Simulation summary

When Sb2Se3 [#62] is calculated with PBE+D3(BJ), the conventional cell volume is 527.3 Å³ and the number of atoms in the cell is 20. We ran MACE-MPA-0 (machine-learned potential) on BaPbZr2S6 [P4/mmm] and found that its conventional cell volume is 253.4 Å³ and its number of formula units Z is 1. When Sc2OsAu [#123] is calculated with LDA, the conventional cell volume is 68.19 Å³ and the number of formula units Z is 1. When MgLuIn3Zn3 [#115] is calculated with PET-OMat-S (machine-learned potential), the conventional cell volume (Z = 1) is 166.3 Å³. When Al2PAs [#31] is calculated with r2SCAN, the conventional cell volume is 173.1 Å³, the number of atoms in the cell is 8 and the volume per atom is 21.63 Å³. When In2Zr6P3S6 [#176] is calculated with r2SCAN, the conventional cell volume (Z = 2) is 753.4 Å³ and the volume per atom is 22.16 Å³. We ran r2SCAN+D3(BJ) on Hf2PtSe6 [#148] and found that its conventional cell volume (hexagonal axes, 27 atoms) is 654.8 Å³. We ran PET-MAD-S 1.6 (machine-learned potential) on tetragonal BaTiO3 and found that its conventional cell volume is 64.72 Å³ and its number of atoms in the cell is 5.